Computed values

## Zr₅NbC₅ (space group C2/m, #12)
r2SCAN results
volume per atom: 14 A^3/atom

## film of Ti₃B₄ (001) [Immm] on NaF (100) [Fm3̄m]
r²SCAN+rVV10 results
shortest interfacial contact distance: 1.92 angstrom
dipole-induced potential shift at the interface: 2.98 eV

## In2Te5(I) (space group Cc), electrons
HSE06+SOC results
Seebeck coefficient at room temperature and a carrier concentration of 1e+18 cm⁻³: -415 μV K⁻¹
Seebeck coefficient at room temperature and a carrier concentration of 1e+19 cm⁻³: -227 μV K⁻¹
Seebeck coefficient at room temperature and a carrier concentration of 1e+20 cm⁻³: -90 μV K⁻¹

## C₁₂H₅CrF₁₀O₂P (space group P1̄, #2)
r²SCAN+rVV10 results
shortest H–C bond length: 1.08 angstrom
shortest C–O bond length: 1.16 angstrom
shortest C–F bond length: 1.33 angstrom
C–C nearest-neighbor distance: 1.40 angstrom
shortest Cr–C bond length: 1.82 angstrom
shortest C–P bond length: 1.83 angstrom

## TlGeTe₃ (space group P3̄1m, #162)
r²SCAN+rVV10 results
formation energy per atom: -0.1 eV per atom

## ZnGeN2 (space group I-42d), electrons
r²SCAN+SOC results
Seebeck coefficient at room temperature and a carrier concentration of 1e+18 cm⁻³: -282 μV K⁻¹
Seebeck coefficient at room temperature and a carrier concentration of 1e+19 cm⁻³: -113 μV K⁻¹
Seebeck coefficient at room temperature and a carrier concentration of 1e+20 cm⁻³: -30 μV K⁻¹

## YAu11In (space group C2/m)
r2SCAN results
average interband ε₂ between 800 and 2500 nm: 53

## MnSb2O4 (space group P42/mbc)
r²SCAN+U results
electron effective mass for density of states calculations: 1.2 m_0
effective density of states in the conduction band at room temperature: 3.2e+19 cm^-3
energy separation to the next conduction band of the same spin: 0.01 eV
effective hole mass: 4.8 m_0
hole DOS mass m_dh: 12 m_0
valence-band effective DOS at room temperature: 1.1e+21 cm^-3